BaLa3Se4 in P63/mmc was studied in r2SCAN+rVV10, where its Fermi-level density of states equals 0.54 per eV per atom.